Calculated properties

Task: estimate the HISS result for La$_2$NiZnC (P4/mmm).
Answer: volume of the unit cell 105.9 Å³ and number of formula units Z 1

Task: estimate the r2SCAN result for Cu3Au-type NiPt$_3$.
Answer: volume of the unit cell 57.17 Å³ and number of formula units Z 1

Task: estimate the HSE06 result for palmierite-type Ba$_3$Nb$_2$O$_8$ (R$\bar{3}$m).
Answer: volume of the unit cell (hexagonal axes) 681.2 Å³ and number of formula units Z 3

Task: estimate the PBEsol result for Cu6AsPO8 (P23).
Answer: volume of the unit cell 174.7 Å³, number of formula units Z 1 and volume per atom 10.92 Å³

Q: What does r2SCAN+rVV10 give for BaCuAs (P6$_3$/mmc)?
A: The volume of the unit cell (6 atoms) is 148.2 Å³.

Q: What does r2SCAN give for CaNiPH (P4/nmm)?
A: The volume of the unit cell is 113.2 Å³, the number of atoms in the cell is 8 and the volume per atom is 14.15 Å³.

Task: estimate the r2SCAN+rVV10 result for Hf$_2$Ge$_2$Te$_5$Se (P3m1).
Answer: volume of the unit cell 291.4 Å³, number of formula units Z 1 and volume per atom 29.14 Å³

Task: estimate the r2SCAN result for Li$_5$N (P6/mmm).
Answer: volume of the unit cell 104.5 Å³ and number of formula units Z 1

Q: What does PBE give for ZnGa4 (Ccce)?
A: The volume of the unit cell (Z = 4) is 378.7 Å³.

Q: What does SG4 give for alpha-PbO2-type germanium dioxide (Pbcn)?
A: The volume of the unit cell is 110.5 Å³ and the number of atoms in the cell is 12.

Q: What does r2SCAN give for YAu2Ga2 (P4/nmm)?
A: The volume of the unit cell is 195.6 Å³ and the number of atoms in the cell is 10.

Q: What does PBE give for fluorite-type scandium dihydride (Fm$\bar{3}$m)?
A: The volume of the unit cell (Z = 4) is 108.0 Å³.

Q: What does r2SCAN+D3(BJ) give for Hf$_4$Ta$_4$TeSe$_3$ (I4mm)?
A: The volume of the unit cell is 495.7 Å³ and the number of formula units Z is 2.

Task: estimate the r2SCAN result for Y$_3$Ni$_6$Pb$_5$ (Immm).
Answer: volume of the unit cell 543.2 Å³ and number of formula units Z 2

Q: What does r2SCAN give for Cd$_3$HgTe$_4$ (Pm)?
A: The volume of the unit cell is 282.8 Å³ and the number of atoms in the cell is 8.

Q: What does PET-OMat-S (machine-learned potential) give for orthorhombic Li$_2$NiO$_2$?
A: The volume of the unit cell is 97.67 Å³, the number of atoms in the cell is 10 and the volume per atom is 9.767 Å³.